Calculated properties

DFT (r2SCAN) predicts that FeB-type YbCu (remark: One structure of this formula that might lie lower, YbCu (a second form in space group Pnma, with 40 atoms in its primitive cell), went uncalculated, so the energy above the hull may be too low) has an energy above hull of 0.0 meV/atom.
r2SCAN+rVV10 predicts that C9H12N2O7S (P-1) has an energy above hull of 153 meV/atom, a cohesive energy of 4.77 eV/atom and a density of 1.71 g/cm³.
When SrSnO3 (orthorhombic, Pnma) is measured, the density is 6.56 g/cm³ (powder, X-ray density). DFT (r2SCAN) gives tetragonal SrSnO3 (I4/mcm) an energy above hull of 7 meV/atom, a cohesive energy of 5.19 eV/atom, a density of 6.38 g/cm³ and a formation energy with spin-orbit coupling of -2.470 eV/atom.
DFT (r2SCAN) gives SrTc2O8 (R-3) an energy above hull of 0.0 meV/atom, a cohesive energy of 5.33 eV/atom and a density of 3.81 g/cm³.
r2SCAN+rVV10 predicts that Rb2MnSe2S (P-1) has an energy above hull of 113 meV/atom, a cohesive energy of 3.32 eV/atom and a density of 3.68 g/cm³.
r2SCAN+rVV10 predicts that C10H8BrNO3 (P21) has an energy above hull of 392 meV/atom, a cohesive energy of 4.94 eV/atom and a density of 1.90 g/cm³.
r2SCAN+U gives Rb3Co2F9 (C2) an energy above hull of 27 meV/atom and a density of 4.11 g/cm³.
r2SCAN+rVV10 gives C10H12O4S (P21) an energy above hull of 203 meV/atom, a cohesive energy of 4.75 eV/atom and a density of 1.50 g/cm³.
r2SCAN+rVV10 gives RbTmGeTe3 (P21/m) (remark: 4f levels left out) an energy above hull of 17 meV/atom and a density of 5.52 g/cm³.
r2SCAN+rVV10 predicts that Sb3SeCl7 (Cm) has an energy above hull of 61 meV/atom, a cohesive energy of 2.76 eV/atom, a density of 3.37 g/cm³ and a formation energy with spin-orbit coupling of -0.909 eV/atom.
r2SCAN+rVV10 predicts that C12H24AgI3S6 (C2/m) has an energy above hull of 60 meV/atom, a cohesive energy of 3.91 eV/atom, a density of 2.55 g/cm³ and a formation energy with spin-orbit coupling of -0.118 eV/atom.
r2SCAN+rVV10 predicts that CsPuSnCl6 (C2) has an energy above hull of 72 meV/atom, a cohesive energy of 3.76 eV/atom, a density of 3.58 g/cm³ and a formation energy with spin-orbit coupling of -1.984 eV/atom.
r2SCAN+rVV10 gives Ba2DyPaS6 (P21/c) (remark: 4f levels left out) an energy above hull of 0.0 meV/atom and a density of 5.20 g/cm³.
r2SCAN+rVV10 predicts that C15H20Cl2SiZr (P-1) has an energy above hull of 93 meV/atom, a cohesive energy of 4.77 eV/atom and a density of 1.60 g/cm³.
r2SCAN+rVV10 gives K2PtICl3 (Amm2) an energy above hull of 50 meV/atom, a cohesive energy of 3.37 eV/atom, a density of 3.97 g/cm³ and a formation energy with spin-orbit coupling of -1.445 eV/atom.
r2SCAN+rVV10 gives Hg2TeO4 (C2/c) an energy above hull of 9 meV/atom, a cohesive energy of 2.97 eV/atom, a density of 8.50 g/cm³ and a formation energy with spin-orbit coupling of -0.759 eV/atom.
r2SCAN+rVV10 predicts that CsLiPbSe2 (C2/m) has an energy above hull of 28 meV/atom, a cohesive energy of 3.27 eV/atom, a density of 4.98 g/cm³ and a formation energy with spin-orbit coupling of -1.057 eV/atom.
r2SCAN+rVV10 gives Rb2PbUSe4 (P2/m) an energy above hull of 0.0 meV/atom, a cohesive energy of 4.07 eV/atom, a density of 6.01 g/cm³ and a formation energy with spin-orbit coupling of -1.337 eV/atom.
r2SCAN+rVV10 gives La6AsP4 (Cmcm) an energy above hull of 2 meV/atom, a cohesive energy of 5.54 eV/atom and a density of 5.39 g/cm³.
DFT (r2SCAN) gives LaCu2InO4 (P-3m1) an energy above hull of 131 meV/atom, a cohesive energy of 5.00 eV/atom and a density of 5.76 g/cm³.
DFT (r2SCAN) predicts that CdAl2B28 (P1) has an energy above hull of 0.0 meV/atom, a cohesive energy of 5.90 eV/atom and a density of 3.17 g/cm³.
Experiment gives SbAsS3 (getchellite, P21/c) a density of 3.98 g/cm³ (synthetic, X-ray density). r2SCAN+rVV10 gives SbAsS3 (Pnma) an energy above hull of 36 meV/atom, a cohesive energy of 3.23 eV/atom, a density of 4.11 g/cm³ and a formation energy with spin-orbit coupling of -0.204 eV/atom.
DFT (r2SCAN) predicts that CaTiS3 (P1) has an energy above hull of 109 meV/atom, a cohesive energy of 4.90 eV/atom and a density of 2.60 g/cm³.
DFT (r2SCAN) predicts that GaCr5Se8 (C2/m) has an energy above hull of 69 meV/atom, a cohesive energy of 3.63 eV/atom and a density of 5.32 g/cm³.